Calculated properties

Crystal; Symmetry; System; Functional; Remark; Result
Ga3AlAs3Sb; R3m; -; HSE06; -; "a 4.091 Å; c-axis lattice parameter 40.15 Å; crystallographic density D_x 4.989 g/cc; average nearest-neighbor distance 2.476 Å; shortest nearest-neighbor distance 2.448 Å"
Ag3PTe4; P-43m; -; r²SCAN; -; volume per atom 30.6 A^3/atom
MoC(10−11)/RuAl(110) interface; -; -; r²SCAN+rVV10; -; "work of separation 4.10 J/m2; W_adh (upper limit 2 × metal surface energy) 4.10 J/m2; wetting angle θ 58.8 °; interlayer distance at the interface 2.11 Å"
χ-WCo3; -; Mn substituting for W (Mn(W)), sublattice concentration 1/6; r²SCAN; -; "density of states within about 0.4 eV of the Fermi energy 0.855 states/eV per atom; spin polarization near the Fermi level -16.96 %; total spin moment per cell 14.14 Bohr magnetons; max. atomic spin moment m_s 3.461 Bohr magnetons"
IrPd5Si3; I-4m2; -; r²SCAN; -; K_0 190 GPa
HgCu5; P-62m; -; PBEsol; without LO-TO splitting; highest optical phonon frequency at Γ 226 cm^-1
Y3Pd3Zn; Cmcm; -; r²SCAN; -; formation energy per atom -0.81 eV per atom
Sc3Al8Ge; Cmmm; NSP calculation; r²SCAN; -; volume per atom 17.1 A^3/atom
CsLuMnS3; Cmcm; -; r²SCAN; -; "antiferromagnetic-to-paramagnetic transition temperature 132 K; mean-field ordering temperature 324 K; Weiss temperature -408 K; energy span of the magnon dispersion 39 meV; maximum spin wave speed c_max 24 km/s; spin-wave velocity along the slowest direction 0.70 km/s"
aluminum fluoride oxide; Pnma; -; r²SCAN; -; "Al 3p electron count per atom (filled states) 0.6; occupied Al 3p band center relative to the valence band maximum -3.85 eV; O 2p electron count per atom (filled states) 5.2; occupied O 2p band center relative to the valence band maximum -1.97 eV; F 2p electron count per atom (filled states) 5.7; occupied F 2p band center relative to the valence band maximum -4.27 eV"
Y2Pd8As; P4/mmm; -; r²SCAN; -; "ω_p 3.13 eV; Fermi-surface rms average of v_F 5.59 ×10⁵ m/s; product of electrical resistivity ρ and carrier mean free path λ 32.8 ×10⁻¹⁶ Ω m²; minimum plasma frequency 1.65 eV; plasma frequency along the direction where it is highest 3.65 eV; product of bulk resistivity and mean free path (ρ_0λ) along the optimal axis 25.6 ×10⁻¹⁶ Ω m²"
ordered NbGa0.5Al1.5; R-3m; at a pressure of 6 GPa; r²SCAN; -; volume strain ε_V -3.619 %
SrPbS2O8; P-3m1; -; HSE06; -; lowest zone-center optical phonon frequency (negative if imaginary) -75.84 cm^-1
Sr2ScO3Cl; P4/nmm; -; r²SCAN shifted to the HSE06 gap; -; "ordinary-ray index of refraction at a wavelength of 589 nm 1.88; refractive index n_c at 589 nm 1.90"
C6H9BrINO; P21/c; -; r²SCAN+rVV10; -; formation energy per atom -0.26 eV per atom
Ag2HgGeSe2Te2; Fmm2; -; r²SCAN; -; volume per atom 29.4 A^3/atom
Zr2N2Se; P63/mmc; holes; r²SCAN + SOC; The undoped crystal's own electrons and holes change the coefficient by 10 μV/K or more up to 10¹⁸ per cm³ at 600 K and up to 10¹⁹ at 900 K, and the second set's often at heavier doping and lower temperature too. Those values hang on the gap, and on giving electrons and holes the same relaxation time. r2SCAN usually makes a gap too narrow; "thermoelectric power at 600 K and a carrier density of 1e+18 cm⁻³ 524 uV/K; thermoelectric power at 600 K and a carrier density of 1e+19 cm⁻³ 341 uV/K; thermoelectric power at 600 K and a carrier density of 1e+20 cm⁻³ 172 uV/K; thermoelectric power at 600 K and a carrier density of 1e+21 cm⁻³ 71 uV/K"
La2Pd2SnAs; P-6m2; at a pressure of 2 GPa; PET-OMat-S (machine-learned potential); -; volume per atom 23.8 A^3/atom
Hf2Ag; I4/mmm; -; r²SCAN; -; "crystallographic density D_x 12.58 g/cc; average nearest-neighbor distance 3.001 Å; a 3.205 Å; mean bond length between the Hf site and its 12 nearest neighbours 3.085 Å"
SrAg5; P6/mmm; -; r²SCAN; -; highest phonon energy ħω_max 25 meV
Ag2Zn3Al2; C2/m; -; r²SCAN; -; ρλ along the worst axis 15.5 ×10⁻¹⁶ Ω m²
MnIrO4; Cmmm; -; r²SCAN+U; -; "L* (CIELAB colour) 67; a* (CIELAB colour) -2; b* (CIELAB color) -2; C*_ab 3"
Cs2Ac2PaSe6; C2/m; -; r²SCAN+rVV10; -; saturation magnetic polarisation J_s 0.027 T
Mg2Rh3Al5; C2/c; -; r²SCAN; -; "principal EFG component V_zz at the Mg site 1.18 ×10²¹ V/m²; EFG asymmetry (Mg) 0.53; magnitude of the Mg quadrupole coupling constant 5.70 MHz; Mg NQR frequency ν_NQR (highest line) 1.63 MHz"